First-principles data

VWRhNi (Pmmm, no. 47) by DFT-PBEsol -> unit cell volume (4 atoms) 51.95 Å³
InGa$_{2}$AlO$_{6}$ (R3, no. 146) by MACE-MPA-0 (machine-learned potential) -> unit cell volume (hexagonal axes) 312.1 Å³, number of formula units Z 3
CuSO$_{4}$ (copper(II) sulfate) (Pnma, no. 62) by B3LYP -> volume of the conventional unit cell (24 atoms) 288.0 Å³
Sr$_{3}$PdAl$_{3}$Ge$_{2}$ (P$\bar{6}$2m, no. 189) by DFT-PBEsol -> cell volume V 201.2 Å³, number of formula units Z 1
rock-salt indium(III) nitride (Fm$\bar{3}$m, no. 225) by DFT-PBE -> unit-cell volume 105.8 Å³, number of atoms in the cell 8
Heusler Co2NbAl (Fm-3m) by r2SCAN+rVV10 -> cell volume V (Z = 4) 207.5 Å³, volume per atom 12.97 Å³
GaVGe2 (P3m1) by DFT-PBE -> volume of the unit cell 223.5 Å³, number of formula units Z 3, volume per atom 18.62 Å³
Heusler Ir$_{2}$MnAl (Fm$\bar{3}$m, no. 225) by DFT-r2SCAN -> cell volume V (Z = 4) 219.5 Å³, volume per atom 13.72 Å³